When HgGdCsSe₃ (Cmcm, orthorhombic) is calculated with HSEsol (remark: in its own antiferromagnetic order), the total magnetic moment is 0.00 μB/formula unit.
When Pb₂Ag₃₇ (P-3, trigonal) is calculated with DFT-r2SCAN, the total magnetic moment is 0.00 μB/formula unit.
When Mn3Al (I4/mmm) is calculated with DFT-PBE, the magnetic moment per formula unit is 1.62 μB.
We ran DFT-r2SCAN on Ga₂Ni₄Ca (P4₂/mnm, tetragonal) and found that its magnetic moment per formula unit is 0.00 μB.
We ran HISS on Li₃SbNi₂O₆ (C2/m, monoclinic) (remark: other calculations of this phase find no net moment) and found that its magnetic moment is 4.00 μB per formula unit.
When half-Heusler SnPtMn (F-43m, cubic) is calculated with WC, the total spin moment is 3.68 μB/formula unit.
We ran DFT-r2SCAN on MnCu14Sn (P4/mmm) (remark: another spin order may be lower) and found that its net magnetic moment per f.u. is 4.44 μ_B.
We ran DFT-r2SCAN on MnIn₃Cd₂S₈ (R-3m, rhombohedral) (remark: another spin order may be lower) and found that its magnetic moment per formula unit is 4.00 μB.
When ferrous oxide (C2/c, monoclinic) is calculated with r2SCAN+U, the net magnetic moment is 0.00 μB/formula unit.
When MnLuC (P4₂/mmc, tetragonal) is calculated with DFT-PBE, the total spin moment is 0.00 μB/formula unit.
We ran r2SCAN+U on Mo₂CrLiO₈ (P1, triclinic) and found that its net magnetic moment is 0.00 μB per formula unit.
We ran DFT-r2SCAN on Li₄TeO₅ (I4/m, tetragonal) and found that its total spin moment per formula unit is 0.00 μB.
When Ba3NiRhO6 (R-3c) is calculated with DFT-r2SCAN (remark: another spin order may be lower), the magnetic moment is 1.00 μB/formula unit.
We ran r2SCAN+rVV10 on Nb₂Se (P4/nmm, tetragonal) and found that its total magnetic moment per formula unit is 0.00 μB.
When Na₄Cl (R-3m, rhombohedral) is calculated with DFT-r2SCAN, the total spin moment is 0.00 μB per formula unit.
We ran DFT-r2SCAN on hexagonal tungsten disulphide and found that its total magnetic moment is 0.00 μB per formula unit.